First-principles data

Compound, Symmetry, Theory, Result
RuCuP, F-43m, SOGGA, volume of the unit cell (12 atoms) 157.1 Å³; volume per atom 13.09 Å³
BaCuLaO5Tl, #5, r²SCAN, volume of the unit cell 538.6 Å³; number of atoms in the cell 36; volume per atom 14.96 Å³
Fe6IrRh2Au3, C2/m, PET-OMat-S (machine-learned potential), volume of the unit cell 339.4 Å³; number of atoms in the cell 24
arsenopyrite-type AsOsS, -, r²SCAN, volume of the unit cell 196.8 Å³; number of formula units Z 4